First-principles data

When the (10-10) surface of LaPdSn (space group P-62m) (19.7 Å film) is calculated with WC (remark: doubtful: it includes the strain energy of another functional's geometry), the γ_surf is 1.20 J m⁻².

When CaMg3Rh2 (space group P6/mmm) is calculated with DFT-r2SCAN, the Rh 4d orbital occupancy per atom is 9.0 and the DOS-weighted average of E − EF over occupied Rh 4d states is -1.83 eV.